DFT results

Q: What does DFT (r2SCAN) give for HfCo4Ni [F-43m]?
A: The E$_{hull}$ is 97 meV/atom, the cohesive energy per atom is 5.11 eV per atom, the N(E$_{F}$) is 1.15 per eV per atom, the unenhanced Sommerfeld coefficient γ is 16.26 mJ/(mol K²), the density is 10.56 g cm⁻³ and the formation energy with SOC is -0.130 eV per atom.